Computed values

At the r2SCAN level, the lithium gold selenide Li3AuSe2 [Ibam] shows an Au–Se nearest-neighbor distance of 2.44 Å and a Li–Se nearest-neighbor distance of 2.61 Å.
According to r2SCAN, beta-MoB2 has an average Mo Bader charge of 0.97 e and an average B Bader charge of -0.48 e.
According to PBEsol, the Ni-Pb compound NiPb2 [P4_2/mnm] has a V/N of 24 A^3/atom.
According to r2SCAN, the Mg-Ti-Ni compound MgTi2Ni2 [P4/mbm] has a Drude plasma energy ħΩ_p of 3.00 eV, a vF,rms of 2.88 ×10⁵ m/s, a product of electrical resistivity ρ and carrier mean free path λ of 17.0 ×10⁻¹⁶ Ω m², a minimum plasma frequency of 2.43 eV, a Drude plasma energy (maximum over directions) of 3.90 eV and a resistivity × MFP along the best axis of 10.5 ×10⁻¹⁶ Ω m².
According to r2SCAN, La2Ti2O7 pyrochlore has a density-of-states mass of conduction electrons of 1.8 m₀, an effective conduction band density of states (300 K) of 6e+19 per cm³, an energy separation to the next conduction band of 0.00 eV, a hole effective mass mh* of 1.2 m₀, a density of states effective mass of holes of 2.5 m₀ and a VB effective density of states at 300 K of 9.9e+19 per cm³.
At the r2SCAN level, Ba2PO3N [Pnma] shows a vibrational contribution to the free energy at 50 K of 69 meV/atom, a vibrational contribution to the free energy at 100 K of 66 meV/atom, a vibrational contribution to the free energy at 200 K of 52 meV/atom, a vibrational contribution to the free energy at 298 K of 31 meV/atom, a vibrational contribution to the free energy at 600 K of -70 meV/atom and a vibrational contribution to the free energy at 1000 K of -258 meV/atom.
According to r2SCAN+rVV10, the copper gold chloride CuAuCl4 [C2/c] has a conduction-band effective mass of 5.60 m₀.
At the r2SCAN with spin–orbit coupling level, YAg(SeO4)2 [R-3] shows a VB spin splitting of 0.00 meV, a linear-in-k valence-band spin-splitting parameter of 0.00 eV Å, a spin-splitting energy ΔE (CB) of 0.00 meV and a coefficient α of the linear-in-k spin splitting in the conduction band of 0.00 eV Å.